First-principles data

Formula	Symmetry	Case	Method	Wire-grid polarisation extinction ratio for 248 nm light [dB]	Wire-grid polarizer transmittance at 248 nm [%]
V₃TaO₁₀	P1	gap: G0W0, wavelength: 248, period: 100, width: 30, height: 150	Meep, on r2SCAN+U with the gap of G₀W₀@r2SCAN	48.0	41
Co₆Fe	C2/m	-	Meep, on r2SCAN	18.5	48